Calculated properties

trigonal TaCo2P2 [P-3m1, No. 164] | DFT-r2SCAN | formation energy: -0.65 eV/atom